First-principles data

According to r2SCAN, the (331) Fe2TiSi surface (Fm-3m, no. 225) (spin-unpolarized) has a specific surface energy of 3.3 J/m^2.
At the r2SCAN level, the (100) surface of α-RuP4 (P21/c) (remark: may be polar) shows a specific surface energy of 1.4 J/m^2.
At the r2SCAN level, the (111) ZrWCo4 surface (F-43m, no. 216) shows a specific surface energy of 2.6 J/m^2.
At the r2SCAN level, the (3-1-21) Ce3Rh4 surface (R-3, no. 148) shows a specific surface energy of 1.2 J/m^2.
According to r2SCAN, the (010) surface of MgSnN2 (Pna21) has a specific surface energy of 1.8 J/m^2.
According to r2SCAN, the (111) surface of Mn3Ru13 (Amm2) has a specific surface energy of 2.4 J/m^2.
At the r2SCAN+rVV10 level, the (210) CsCl-type ScAl surface shows a specific surface energy of 1.7 J/m^2.
According to r2SCAN+rVV10, the (113) Ga2GeSe surface (P-4m2, no. 115) has a specific surface energy of 0.8 J/m^2.
At the r2SCAN level, the (110) TaFe5C surface (P4/mmm, no. 123) shows a specific surface energy of 2.3 J/m^2.
According to PBEsol, the (010) chromium(III) oxide surface (Immm, no. 71) (7.7 Å slab) (remark: not the ground state) has a specific surface energy of 1.1 J/m^2.
At the r2SCAN level, the (10-10) magnesium imide surface (P6/m, no. 175) (H termination above MgN) shows a specific surface energy of 0.6 J/m^2.
At the r2SCAN level, the (110) surface of Ag2AlTe3 (Cc) shows a specific surface energy of 0.2 J/m^2.
According to r2SCAN, the (10-10) RaSnF6 surface (R-3, no. 148) has a specific surface energy of 0.3 J/m^2.
According to r2SCAN, the (103) LaCuSb2 surface (P4/nmm, no. 129) has a specific surface energy of 0.8 J/m^2.
At the r2SCAN level, the (001) CeMg2Si2-type BaPd2As2 surface (a half layer of Ba termination above As) shows a specific surface energy of 0.6 J/m^2.
At the r2SCAN+rVV10 level, the (001) surface of In3AlSb4 (I-42m) (ending in half a plane of In over 2 Sb) shows a specific surface energy of 0.7 J/m^2.
According to r2SCAN, the (221) luzonite-type InGa3N4 surface (remark: may be polar) has a specific surface energy of 2.3 J/m^2.
According to r2SCAN, the (31-1) surface of Ba2LaAg5S6 (C2/m) (ending in S over Ag) has a specific surface energy of 0.5 J/m^2.
According to r2SCAN, the (121) NiZn4 surface (I4/m, no. 87) (spin-unpolarized) has a specific surface energy of 1.1 J/m^2.
According to r2SCAN, the (101) surface of Sr2BiGaO6 (I4/m) (ending in half a plane of Ga over O) has a specific surface energy of 1.2 J/m^2.
At the HSE06 level, the (100) SrCa2Zn2 surface (Cmmm, no. 65) (8.8 Å slab) (remark: doubtful: it includes the strain energy of another functional's geometry) shows a specific surface energy of 0.6 J/m^2.
At the r2SCAN level, the (101) PrB2C2 surface (P4/mbm, no. 127) shows a specific surface energy of 1.8 J/m^2.
According to r2SCAN, the (100) surface of Sc2MoO6 (P42/mnm) (ending in O over 2 O) has a specific surface energy of 1.0 J/m^2.
At the r2SCAN level, the (112) Al2SeS2 surface (I41md, no. 109) shows a specific surface energy of 0.7 J/m^2.